Computed values

Q: What does r2SCAN meta-GGA give for LiNd₂O₃H (space group Immm, orthorhombic)?
A: The cell volume is 160.6 Å³, the number of atoms in the cell is 14 and the volume per atom is 11.47 Å³.

Task: estimate the SevenNet-0 (machine-learned potential) result for Mg₂Ni₂Sn (space group P4/mbm, tetragonal).
Answer: cell volume (Z = 2) 165.7 Å³

Task: estimate the r2SCAN meta-GGA result for Sc₂ReSi₂ (space group P4/mbm, tetragonal).
Answer: cell volume 165.3 Å³, number of atoms in the cell 10 and volume per atom 16.53 Å³

Q: What does MACE-MPA-0 (machine-learned potential) give for W₂AlSb₃ (space group P-4m2, tetragonal)?
A: The cell volume (6 atoms) is 116.5 Å³ and the volume per atom is 19.42 Å³.

Q: What does r2SCAN meta-GGA give for CuHg₂GaTe₂S₂ (space group P1, triclinic)?
A: The cell volume (8 atoms) is 209.8 Å³.

Q: What does r2SCAN meta-GGA give for Mn₁₀Ir₁₆P₃ (space group I4/mmm, tetragonal)?
A: The cell volume (Z = 2) is 801.0 Å³ and the volume per atom is 13.81 Å³.

Q: What does r2SCAN meta-GGA give for SrVH2O (space group I4/mcm)?
A: The cell volume is 226.4 Å³, the number of formula units Z is 4 and the volume per atom is 11.32 Å³.

Task: estimate the PET-MAD-S 1.6 (machine-learned potential) result for Ta2Se8I (space group I422).
Answer: cell volume (44 atoms) 1225 Å³ and volume per atom 27.84 Å³

Q: What does r2SCAN meta-GGA give for CsRbK2(O2)2 (space group P-3m1)?
A: The cell volume is 165.0 Å³, the number of formula units Z is 1 and the volume per atom is 20.63 Å³.

Q: What does r2SCAN meta-GGA give for Hf₂MnFe₃ (space group R-3m, rhombohedral)?
A: The cell volume (hexagonal axes) is 263.2 Å³, the number of formula units Z is 3 and the volume per atom is 14.62 Å³.

Task: estimate the HSE06 hybrid DFT result for SrGa₂Sn₄ (space group Cm, monoclinic).
Answer: cell volume 417.5 Å³, number of formula units Z 2 and volume per atom 29.82 Å³

Task: estimate the GGA-PBEsol result for NbW₂CN₂ (space group P3m1, trigonal).
Answer: cell volume (Z = 1) 62.58 Å³ and volume per atom 10.43 Å³

Task: estimate the r²SCAN+rVV10 result for RbLiPuS₃ (space group Cmcm, orthorhombic).
Answer: cell volume (24 atoms) 597.8 Å³ and volume per atom 24.91 Å³

Task: estimate the HSE06 hybrid DFT result for BaPtInGe₂ (space group I4mm, tetragonal).
Answer: cell volume (Z = 2) 234.1 Å³

Q: What does HISS give for PtPd₂Al (space group Fmmm, orthorhombic)?
A: The cell volume is 465.0 Å³ and the number of formula units Z is 8.

Task: estimate the r2SCAN meta-GGA result for Sc₃AsS₃ (space group Cm, monoclinic).
Answer: cell volume 404.5 Å³ and number of formula units Z 2